Simulation summary

[rev-vdW-DF2] CdMg2I6 in C2/m, at 2 GPa: V/N = 32.1 A^3/atom
[r²SCAN] IrCrMgS4 in Imma, (110) surface: surface ionisation energy = 5.06 eV
[r²SCAN] L21 AlTaRu2: compression modulus = 261 GPa
[GGA-PBEsol] Y2HfO3 in I4/mmm: lowest q = 0 optical phonon frequency ν_opt (minus sign if imaginary) = 93.28 cm⁻¹